DFT results

Crystal & Symmetry & Functional & Result \\
\hline
monoclinic Fe$_{4}$Pd$_{3}$Pt$_{2}$ & No. 12 & r2SCAN & total DOS at the Fermi energy calculated with SOC 0.67 per eV per atom \\
triclinic Au$_{8}$ZnAl$_{2}$ & No. 2 & r2SCAN & total DOS at the Fermi energy calculated with SOC 0.22 per eV per atom \\
NiSb3 & Im-3 & r2SCAN & total DOS at the Fermi energy calculated with SOC 0.64 per eV per atom \\
monoclinic Ba$_{2}$In$_{3}$Bi$_{2}$ & No. 12 & r2SCAN+rVV10 & total DOS at the Fermi energy calculated with SOC 0.41 per eV per atom \\
Sb3Se2 & R-3m & r2SCAN+rVV10 & total DOS at the Fermi energy calculated with SOC 0.59 per eV per atom \\
orthorhombic HfTaW & No. 74 & r2SCAN & total DOS at the Fermi energy calculated with SOC 1.10 per eV per atom; cohesion energy calculated with SO coupling 7.11 eV atom⁻¹ \\
Ba2SrSbO6 & R-3 & r2SCAN & total DOS at the Fermi energy calculated with SOC 0.58 per eV per atom \\
orthorhombic YHfNi$_{10}$ & No. 47 & r2SCAN & total DOS at the Fermi energy calculated with SOC 0.73 per eV per atom; cohesion energy calculated with SO coupling 4.92 eV atom⁻¹ \\
Cs2PbAs2S6 & P-3m1 & r2SCAN+rVV10 & total DOS at the Fermi energy calculated with SOC 0.03 per eV per atom \\
rhombohedral Ti$_{3}$SbS$_{8}$ & No. 166 & r2SCAN+rVV10 & total DOS at the Fermi energy calculated with SOC 0.26 per eV per atom \\
tetragonal Rh$_{4}$Pt$_{5}$ & No. 139 & r2SCAN & total DOS at the Fermi energy calculated with SOC 1.45 per eV per atom; cohesion energy calculated with SO coupling 5.22 eV atom⁻¹ \\
orthorhombic SrSn$_{4}$ & No. 74 & r2SCAN & total DOS at the Fermi energy calculated with SOC 0.44 per eV per atom \\
cubic ZrPtAgIn & No. 216 & r2SCAN & total DOS at the Fermi energy calculated with SOC 0.33 per eV per atom \\
La2MgRh4Bi3 & P-4m2 & r2SCAN & total DOS at the Fermi energy calculated with SOC 0.53 per eV per atom \\
tetragonal MnAu & No. 123 & r2SCAN & total DOS at the Fermi energy calculated with SOC 0.34 per eV per atom \\
cubic LaAu$_{2}$Sn & No. 225 & r2SCAN & total DOS at the Fermi energy calculated with SOC 0.41 per eV per atom \\
cubic MgNiSn & No. 216 & r2SCAN & total DOS at the Fermi energy calculated with SOC 0.50 per eV per atom \\
tetragonal Sc$_{7}$Sn$_{3}$N$_{2}$ & No. 139 & r2SCAN & total DOS at the Fermi energy calculated with SOC 0.52 per eV per atom \\
Ba2AuZnGe2 & P-6m2 & r2SCAN & total DOS at the Fermi energy calculated with SOC 0.54 per eV per atom \\
Hf3Au2Al4 & C2/m & r2SCAN & total DOS at the Fermi energy calculated with SOC 0.41 per eV per atom \\
orthorhombic Y$_{2}$Pt & No. 36 & r2SCAN & total DOS at the Fermi energy calculated with SOC 0.85 per eV per atom; cohesion energy calculated with SO coupling 5.37 eV atom⁻¹ \\
tetragonal Mg$_{2}$GaBi & No. 123 & r2SCAN & total DOS at the Fermi energy calculated with SOC 0.30 per eV per atom \\
hexagonal La$_{5}$AgPb$_{3}$ & No. 193 & r2SCAN & total DOS at the Fermi energy calculated with SOC 0.53 per eV per atom \\
BaSr2In2Sb4 & C2/m & r2SCAN+rVV10 & total DOS at the Fermi energy calculated with SOC 0.08 per eV per atom \\
monoclinic V$_{2}$Pd$_{4}$Pt$_{3}$ & No. 12 & r2SCAN & total DOS at the Fermi energy calculated with SOC 0.83 per eV per atom \\
monoclinic SnSbTe$_{4}$ & No. 12 & r2SCAN+rVV10 & total DOS at the Fermi energy calculated with SOC 0.51 per eV per atom \\
WMo2 & Cmcm & r2SCAN & total DOS at the Fermi energy calculated with SOC 0.52 per eV per atom \\
Pt2Cu5 & C2/c & r2SCAN & total DOS at the Fermi energy calculated with SOC 0.34 per eV per atom; cohesion energy calculated with SO coupling 4.36 eV atom⁻¹ \\
tetragonal CeAuO & No. 129 & r2SCAN & total DOS at the Fermi energy calculated with SOC 0.66 per eV per atom \\
Ni5SnAs2 & Immm & r2SCAN & total DOS at the Fermi energy calculated with SOC 0.64 per eV per atom \\
Ca3La2Ir3O14 & C2/m & r2SCAN & total DOS at the Fermi energy calculated with SOC 0.17 per eV per atom; cohesion energy calculated with SO coupling 5.55 eV atom⁻¹ \\
monoclinic Au$_{4}$SnBi$_{5}$ & No. 12 & r2SCAN+rVV10 & total DOS at the Fermi energy calculated with SOC 0.32 per eV per atom \\